Computed values

formula, space group, case, functional, remark, result
indium orthotantalate, "Cmcm, No. 63", "-2.4% biaxial strain in the (001) plane, other dimensions held", AM05, -, hole eff. mass (directional harmonic avg.) 1.414 mₑ
ordered KTa0.5Nb0.5O3, "Cm, No. 8", +1% uniaxial strain along [001], optB88-vdW, -, hole eff. mass (directional harmonic avg.) 1.649 mₑ
Mn2ZrWO8, "Cmmm, No. 65", -, r2SCAN+rVV10, not the ground state, hole eff. mass (directional harmonic avg.) 0.648 mₑ; highest spin magnetic moment among all atomic sites 3.458 Bohr magnetons
ordered Mg0.2Zn0.8S, "I-4m2, No. 119", -, SCAN, -, hole eff. mass (directional harmonic avg.) 0.489 mₑ
LuSbO4, I41/a, -, r2SCAN+D3(BJ), doubtful, hole eff. mass (directional harmonic avg.) 2.740 mₑ
LaZrBiO6, "P312, No. 149", -, HLE17, doubtful, hole eff. mass (directional harmonic avg.) 4.867 mₑ
Na2TlTaSe4, "I-42m, No. 121", -, r2SCAN, -, hole eff. mass (directional harmonic avg.) 0.733 mₑ
ScAgSe2, "C2/m, No. 12", -, LMBJ, -, hole eff. mass (directional harmonic avg.) 0.398 mₑ
ordered Al2CS0.5Se0.5, "I-4, No. 82", -, r2SCAN, -, hole eff. mass (directional harmonic avg.) 0.464 mₑ
ordered Zn0.5Cd0.25Hg0.25Se, "I-42m, No. 121", -, PBEsol, -, hole eff. mass (directional harmonic avg.) 0.095 mₑ; isotropic shear modulus μ (Hill approximation) 20.46 GPa; polycrystalline Young's modulus (Hill) 54.97 GPa; elastic stiffness coefficient c11 73.59 GPa; elastic stiffness coefficient c12 49.39 GPa
Li2TaBiO6, "R3, No. 146", -, r2SCAN, -, hole eff. mass (directional harmonic avg.) 2.168 mₑ
CsHg2TlTe4, I222, -, PBEsol+D3(BJ), doubtful: it relaxed to a cell whose proportions differ from the given one's by over 8%, hole eff. mass (directional harmonic avg.) 0.725 mₑ